| formula | space group | case | theory | result |
|---|---|---|---|---|
| HfPtCu | Cmcm, No. 63 | - | r²SCAN | electrons per atom (filled shells, Hf 5d) 3.0; band centre from the Fermi level (filled shells, Hf 5d) -3.09 eV; electrons per atom (filled shells, Pt 5d) 8.9; band centre from the Fermi level (filled shells, Pt 5d) -4.35 eV; electrons per atom (filled shells, Cu 3d) 9.7; band centre from the Fermi level (filled shells, Cu 3d) -2.97 eV |
| Sr3PbTe4 | P4/mmm, No. 123 | (110) face, 9.8 Å slab | vdW-DF2 | calculated band gap 1.29 eV |